Calculated properties

Formula, Symmetry, Theory, Result
V(BF4)F, "I-4, No. 82", r2SCAN+U, unit cell volume (14 atoms) 162.7 Å³
Cd2HfZrN4, P2/m, HSE06, cell volume V 101.6 Å³; number of formula units Z 1